DFT results

Ca2GaSe4 (P21/c) was studied in DFT-HSE06, where its computed direct band gap equals 2.151 eV.

Within HSE06 with spin–orbit coupling, holes in rhombohedral calcium bismuth selenide (CaBi2Se4) (R-3m, rhombohedral) is found to have a thermoelectric power (TEP) at 600 K with doping of 1e+18 per cubic centimetre of 482 uV/K, a thermoelectric power (TEP) at 600 K with doping of 1e+19 per cubic centimetre of 300 uV/K and a thermoelectric power (TEP) at 600 K with doping of 1e+20 per cubic centimetre of 134 uV/K.

A random alloy of ZnxMg1−xGeP2 (x = 0.75) (I-42d, tetragonal) was studied in DFT-r2SCAN, where its heat of mixing equals 8.6 meV atom⁻¹, its enthalpic interaction parameter equals 0.184 eV per shared site, its mass density equals 3.85 g cm⁻³ and its relative volume of mixing ΔV_mix/V_Vegard equals 0.0 %.

Within HSE06+D3(BJ), monoclinic C6H8N2O2 (P21/c, monoclinic) is found to have a computed direct band gap of 3.244 eV.

Within M06-2X, tetragonal potassium palladium silver oxide (K5PdAgO2) (P4/mmm, tetragonal) (under uniaxial strain of +2% in the [001] direction) (remark: doubtful) is found to have a computed E_gap of 2.9 eV.

Within DFT-r2SCAN, monoclinic barium tin germanide (Ba3Sn4Ge2) (C2/m, monoclinic) is found to have a bare plasma frequency ωpl of 0.84 eV, a root-mean-square Fermi velocity of 4.68 ×10⁵ m/s, a ρλ of 361 ×10⁻¹⁶ Ω m², a lowest plasma frequency ωp of 0.52 eV, a highest plasma frequency ωp in any direction of 1.11 eV and a product of bulk resistivity and mean free path (ρ0λ) along the optimal axis of 222 ×10⁻¹⁶ Ω m².

orthorhombic lutetium manganese silicide (LuMnSi) (Pnma, orthorhombic) was studied in DFT-r2SCAN, where its single-crystal elastic constant C11 equals 194 GPa, its single-crystal elastic constant C12 equals 54.3 GPa, its single-crystal elastic constant C13 equals 41.2 GPa, its single-crystal elastic constant C22 equals 171 GPa, its single-crystal elastic constant C23 equals 63.8 GPa and its single-crystal elastic constant C33 equals 146 GPa.

Within DFT (LDA), the (110) facet of tetragonal zinc oxide (ZnO) (I4cm, tetragonal) (9.0-Å-thick slab) (remark: doubtful: it includes the strain energy of another functional's geometry) is found to have an E_surf of 1.1 J/m^2.